Task: estimate the DFT-r2SCAN result for Ni2AlSi (space group Fm-3m).
Answer: magnetic moment 0.00 μB/formula unit